First-principles data

Formula & Space group & Theory & Result \\
\hline
K3AgSn3Se8 & P4/nbm & r2SCAN meta-GGA & unit cell volume (30 atoms) 914.1 Å³ \\
HgBeSi$_{2}$As$_{4}$ & I$\bar{4}$ & MACE-MPA-0 (machine-learned potential) & cell volume 354.2 Å³; number of atoms in the cell 16; volume per atom 22.14 Å³ \\
As$_{2}$Se$_{3}$ (arsenic triselenide) & P$\bar{3}$m1 & DFT-LDA & unit cell volume 110.9 Å³; number of atoms in the cell 5 \\
InK$_{2}$TlCl$_{4}$ & P2/m & HSE06 hybrid DFT & volume of the unit cell (Z = 1) 265.3 Å³ \\
trigonal lithium niobate & - & vdW-DF-cx & cell volume V (hexagonal axes, 30 atoms) 318.0 Å³; volume per atom 10.60 Å³ \\
GaCuMn & P6$_{3}$/mmc & r2SCAN meta-GGA & conventional cell volume 82.56 Å³; number of atoms in the cell 6 \\
ScBiGeTe$_{4}$ & Pnma & r2SCAN meta-GGA & unit cell volume 943.6 Å³; number of formula units Z 4; volume per atom 33.70 Å³ \\
L12 Pd$_{3}$Ti & Pm$\bar{3}$m & vdW-DF2 & unit cell volume 65.60 Å³; number of atoms in the cell 4; volume per atom 16.40 Å³ \\
InYOSe$_{2}$ & P4/nmm & AM05 & cell volume V (10 atoms) 208.5 Å³ \\
ScOI (scandium oxyiodide) & C2/m & r2SCAN+rVV10 & volume of the conventional unit cell 534.7 Å³; number of atoms in the cell 24 \\
Ta4NbRe3 & P4/mmm & GGA-PBEsol & cell volume V 130.7 Å³; number of formula units Z 1; volume per atom 16.34 Å³ \\
OsPr$_{3}$I$_{3}$ & P2$_{1}$/m & r2SCAN+rVV10 & conventional cell volume 497.1 Å³; number of atoms in the cell 14; volume per atom 35.51 Å³ \\
SnHgSeTe & Ima2 & GGA-PBE & unit cell volume (16 atoms) 478.1 Å³; volume per atom 29.88 Å³ \\
CuInCo & P3m1 & MACE-MPA-0 (machine-learned potential) & volume of the conventional unit cell (3 atoms) 45.86 Å³ \\
SnAgF$_{6}$ & I4/mmm & r2SCAN meta-GGA & cell volume V 291.4 Å³; number of formula units Z 2; volume per atom 18.21 Å³ \\
WTi & Cmmm & r2SCAN meta-GGA & unit cell volume 64.24 Å³; number of formula units Z 2 \\
TaTe$_{4}$ (tantalum tetratelluride) & P4/mcc & RPBE & conventional cell volume (Z = 2) 317.3 Å³ \\
AuMnTe$_{4}$ & P2$_{1}$/c & r2SCAN meta-GGA & unit cell volume (Z = 2) 330.5 Å³ \\
Al$_{3}$Rh$_{4}$Mg & Cmmm & PET-OMAD-S (machine-learned potential) & cell volume V (Z = 2) 214.5 Å³ \\
CoPt3Ni2Ti3 & Imm2 & r2SCAN meta-GGA & volume of the conventional unit cell 263.9 Å³; number of atoms in the cell 18 \\
Rb3ScF6 & Fm-3m & rSCAN & conventional cell volume 785.1 Å³; number of formula units Z 4; volume per atom 19.63 Å³ \\
Zn$_{2}$Hg$_{2}$CdSe$_{5}$ & I$\bar{4}$m2 & r2SCAN meta-GGA & cell volume 530.2 Å³; number of atoms in the cell 20 \\
Ta3Ga & Pm-3n & r2SCAN meta-GGA & unit cell volume 137.5 Å³; number of formula units Z 2; volume per atom 17.18 Å³ \\
Ca4CdSn2 & R-3m & GGA-PBEsol & unit cell volume (hexagonal axes) 635.8 Å³; number of atoms in the cell 21; volume per atom 30.28 Å³ \\